{"compound": "Cs₂TiBr₄F₂", "space_group": "C2/m", "method": "r2SCAN+rVV10 shifted to the HSE06 gap", "refractive index in the long-wavelength limit": 1.88, "high-frequency dielectric constant": 3.52, "refractive index at a wavelength of 589 nm": 1.97, "long-wavelength birefringence": 0.224, "birefringence Δn at 589 nm": 0.324, "Abbe value": 9.6}
{"compound": "Mn₂FeAl", "space_group": "P4/mmm", "method": "r²SCAN", "remark": "doubtful: it relaxed to a cell whose proportions differ from the given one's by over 8%", "lowest ω_opt(Γ) (< 0 if imaginary) [cm⁻¹]": 227.1}
{"compound": "Hf₃TiRh₄Si₄", "space_group": "Cc", "method": "GGA-PBEsol", "density of states within about 0.4 eV of the Fermi energy [states/eV per atom]": 0.639, "total energy with respect to the Pm-ordered phase [meV per atom]": 1.416}
{"compound": "PtInSi₂", "space_group": "Cmce", "method": "r²SCAN", "mass density [g/cm^3]": 8.25, "energy above the lowest-energy combination of other phases [meV per atom]": 104, "cohesive energy (E_coh) [eV atom⁻¹]": 4.65, "DOS(E_F) [per eV per atom]": 0.32}
{"compound": "Ba₆Ir₅O₁₆", "space_group": "Cmce", "method": "r²SCAN", "Fermi-level DOS including spin-orbit effects [per eV per atom]": 0.38}
{"compound": "TaCo₂B₂", "space_group": "C2/m", "method": "r²SCAN", "highest magnetic moment on any atom [μB]": 1.15, "spontaneous magnetization [T]": 0.00, "Fermi-level spin polarization magnitude [%]": 0.00, "min(E_non-FM) − E_FM [meV per magnetic atom]": -23}
{"compound": "KZnGa₃P₄", "space_group": "P3m1", "method": "r²SCAN", "mass density [g/cm^3]": 3.78, "cohesive energy (E_coh) [eV atom⁻¹]": 3.22}
{"compound": "NaNi₃O₆", "space_group": "C2/m", "method": "r2SCAN+U+rVV10", "rigidity modulus [GPa]": 47}
{"compound": "half-Heusler ScRhTe", "method": "r²SCAN", "single-axis rms displacement u_rms (Sc, 0 K) [angstrom]": 0.044, "single-axis rms displacement u_rms (Rh, 0 K) [angstrom]": 0.036, "single-axis rms displacement u_rms (Te, 0 K) [angstrom]": 0.033}
{"compound": "LiSbS₂", "space_group": "C2/c", "method": "r²SCAN", "bulk modulus B [GPa]": 31}
{"compound": "BaRh2Al3", "space_group": "Cmcm", "method": "r²SCAN", "volume [Å³ per atom]": 20}
{"compound": "BaSrMg₂Si₂", "space_group": "P4mm", "method": "r²SCAN", "ΔH_f [eV atom⁻¹]": -0.5}
{"compound": "Zr₂CO", "space_group": "R3m", "method": "OFR2", "density of states within about 0.2 eV of the Fermi energy [states/eV per atom]": 0.153, "average Fermi velocity [10⁵ m/s]": 3.923}
{"compound": "NaCl-type ScS", "method": "r²SCAN", "remark": "without LO-TO splitting", "highest-frequency Γ mode without LO–TO splitting [cm⁻¹]": 315}
{"compound": "Cs3RbAg2F9", "space_group": "P-3m1", "method": "r²SCAN", "volume [Å³ per atom]": 19}
{"compound": "Cs₂TlAs₃P₄", "space_group": "Cc", "method": "r2SCAN+rVV10", "net magnetic moment μ [μB per atom]": 0.0}
{"compound": "HfFeGa₅", "space_group": "P4/mmm", "system": "-3.6% strain applied along the [100] axis", "method": "GGA-PBEsol", "lowest ω_opt(Γ) (< 0 if imaginary) [cm⁻¹]": 92.67}
{"compound": "(NH₄)₂HgCl₄·H₂O", "space_group": "Pbam", "method": "r2SCAN+rVV10", "ΔH_f [eV atom⁻¹]": -0.8}
{"compound": "Li8Zn2Ge3", "space_group": "R-3c", "method": "r²SCAN", "maximum ρλ over the transport axes [×10⁻¹⁶ Ω m²]": 152}
{"compound": "otavite (CdCO₃)", "method": "r²SCAN", "ΔH_f [eV atom⁻¹]": -1.5, "expt.": "formation enthalpy -178.2 kcal/mol (298 K)"}
{"compound": "GaAl₃SbPAs₂", "space_group": "Amm2", "method": "vdW-DF3-opt2", "volume [Å³ per atom]": 24}
{"compound": "BaMg2Ag2", "space_group": "I4/mmm", "method": "r²SCAN", "magnitude of e²qQ/h at the Mg site [MHz]": 2.62, "position of the highest-frequency peak in the magnesium NQR spectrum [MHz]": 0.786, "electric field gradient V_zz at Ag [×10²¹ V/m²]": 7.32, "η_Q(Ag)": 0.00}
{"compound": "Ba2(O2)F2", "space_group": "P21/c", "method": "r²SCAN", "mean Bader basin volume V_Bader of Ba [Å³]": 24.7, "mean Bader basin volume V_Bader of O [Å³]": 16.1, "mean Bader basin volume V_Bader of F [Å³]": 15.6}
{"compound": "1T-HfSe₂", "space_group": "P3̄m1", "system": "ε_biax = -2.4% in the (0001) plane", "method": "rVV10", "remark": "doubtful", "lattice thermal conductivity parallel to c (300 K) [W/mK]": 1.759}